compound & symmetry & case & theory & lowest optical phonon at the zone centre (negative if imaginary) [cm⁻¹] \\
\hline
hexagonal ZrO & P-62m & -0.8% uniaxial strain along [1-100] & HSE06 & 195.6 \\